Simulation summary

DFT-r2SCAN gives Sc3SiC in No. 63 a unit cell volume of 346.4 Å³ and a number of atoms in the cell of 20.
DFT-r2SCAN gives Cs2RbBr3F6 in C2/m a unit cell volume (24 atoms) of 713.1 Å³.
PET-MAD-S 1.6+D3(BJ) (machine-learned potential) predicts that CdHgI4 in No. 12 has a unit cell volume of 432.7 Å³ and a number of atoms in the cell of 12.
DFT-r2SCAN gives CaAgCu3Ni in No. 8 a unit cell volume (Z = 2) of 175.1 Å³.
r2SCAN+rVV10 predicts that Co11Si5 in No. 221 has a unit cell volume of 167.8 Å³, a number of formula units Z of 1 and a volume per atom of 10.49 Å³.
MACE-MPA-0 (machine-learned potential) gives Ti4MoBi in No. 12 a unit cell volume of 212.5 Å³ and a number of atoms in the cell of 12.
vdW-DF-cx predicts that CaAgAsO4 in No. 63 has a unit cell volume of 390.2 Å³ and a number of formula units Z of 4.
PET-MAD-S 1.6 (machine-learned potential) gives TaNb4W5 in No. 123 a unit cell volume of 169.9 Å³ and a number of atoms in the cell of 10.